| crystal | space group | system | theory | result |
|---|---|---|---|---|
| W2C | Pnma, No. 62 | - | DFT (PBEsol) | density of states within about 0.4 eV of the Fermi level 0.457 states/eV per atom |
| Sc5AsSe4 | Immm, No. 71 | - | r2SCAN+D3(BJ)-ATM+SOC | density of states within about 0.4 eV of the Fermi level 0.552 states/eV per atom |
| Hf3Sc3Rh4In6 | Amm2 | - | DFT (r2SCAN) | density of states within about 0.4 eV of the Fermi level 0.523 states/eV per atom |
| ScZr4In | C2/m, No. 12 | niobium substitutional on scandium, 1-in-6 replacement | DFT (PBEsol) | density of states within about 0.4 eV of the Fermi level 1.166 states/eV per atom |
| La2Ni4GeP3 | Cmm2, No. 35 | antimony substitutional on phosphorus (site 3 of 3), 1-in-9 replacement | DFT (PBEsol) | density of states within about 0.4 eV of the Fermi level 0.486 states/eV per atom |
| SrMg2Ir4Si4 | I-42m, No. 121 | neutral iridium vacancy defect, 33-atom simulation cell | rev-vdW-DF2 | density of states within about 0.4 eV of the Fermi level 0.334 states/eV per atom |
| AuNi5Te8 | I-4m2 | Pt substituting for Ni (4-fold site), 1 in 10 | HISS | density of states within about 0.4 eV of the Fermi level 0.418 states/eV per atom |
| MgCdInBi | Pmmm | - | DFT (LDA) | density of states within about 0.4 eV of the Fermi level 0.389 states/eV per atom; highest zone-centre vibration of the computed cell 196.5 cm⁻¹ |